Simulation summary

r²SCAN predicts that BiO6PdSb (P-31c) has a lattice vibrational entropy at 50 K of 16.2 J/(mol K), a lattice vibrational entropy at 100 K of 50.4 J/(mol K), a lattice vibrational entropy at 200 K of 120.6 J/(mol K), a lattice vibrational entropy at 298 K of 181.8 J/(mol K), a lattice vibrational entropy at 600 K of 315.9 J/(mol K) and a lattice vibrational entropy at 1000 K of 424.8 J/(mol K).

r²SCAN gives B4Eu2Rh5 (Fmmm) a distance to the convex hull of 0.0 meV atom⁻¹, a cohesion energy of 5.83 eV/atom, a Fermi-level density of states of 0.46 per eV per atom, a γ_band of 11.9 mJ/(mol K²) and a density of 9.33 g/cm^3.

r²SCAN predicts that Ti6RhBi2 (P-62m) has a distance to the convex hull of 83 meV atom⁻¹, a cohesion energy of 4.54 eV/atom, a Fermi-level density of states of 0.46 per eV per atom, a γ_band of 9.72 mJ/(mol K²), a density of 7.90 g/cm^3 and a DFT+SOC formation energy of -0.282 eV/atom.

r²SCAN predicts that La2Ag2Al3 (Cmcm) has a distance to the convex hull of 81 meV atom⁻¹, a cohesion energy of 3.85 eV/atom, a Fermi-level density of states of 0.71 per eV per atom, a γ_band of 11.62 mJ/(mol K²) and a density of 5.76 g/cm^3.